r2SCAN meta-GGA gives tetragonal SrIrAlSi2 (strontium iridium aluminum silicide) (I-4m2) a position of the reflectivity dip of 740 nm and a reflectance at the dip of 45 %. r2SCAN meta-GGA gives tetragonal BaPt2GaGe (barium platinum gallium germanide) (P4/nmm) a position of the reflectivity dip of 420 nm and a reflectance at the dip of 33 %.